First-principles data

PBE run on B₂AsN (space group No. 115) finished: unit cell volume = 38.75 Å³, number of formula units Z = 1
PBEsol run on Cs3Ga13As10 (space group R-3) finished: unit cell volume (hexagonal axes, Z = 6) = 3802 Å³